DFT results

compound & space group & theory & result \\
\hline
NbSn4S6Se4 & P3m1 & rVV10 & volume of the conventional unit cell (Z = 1) 362.7 Å³ \\
BiCuO2 & P6_3/mmc & PET-OMAD-S (machine-learned potential) & unit-cell volume 136.0 Å³; number of atoms in the cell 8 \\
Ba2Y2Bi2S & I4/mmm & r2SCAN+rVV10 & unit-cell volume 481.6 Å³; number of formula units Z 2 \\
ZnAl3 & C2/m & PET-OMat-S (machine-learned potential) & cell volume V 129.3 Å³; number of atoms in the cell 8 \\
Sc2RuNi & P4/mmm & PET-OMat-S (machine-learned potential) & unit cell volume (4 atoms) 64.88 Å³ \\
L12 Pd3Sn & - & optB86b-vdW & unit cell volume 64.24 Å³; number of atoms in the cell 4 \\
Sn2BiSbSe5 & Cmc21 & r2SCAN & cell volume V 1096 Å³; number of formula units Z 4 \\
Ti & Im-3m & PET-OMat-S (machine-learned potential) & cell volume V (2 atoms) 34.48 Å³ \\
BiInSe3 & Ama2 & rev-vdW-DF2 & unit-cell volume (20 atoms) 623.0 Å³ \\
Ni12AlB5 & Immm & r2SCAN & volume of the unit cell 329.0 Å³; number of atoms in the cell 36 \\
SrCaS2 & P4/mmm & PBEsol+D3 & unit-cell volume 96.96 Å³; number of atoms in the cell 4 \\
MgHfPd6 & P4/mmm & r2SCAN & cell volume 124.2 Å³; number of atoms in the cell 8 \\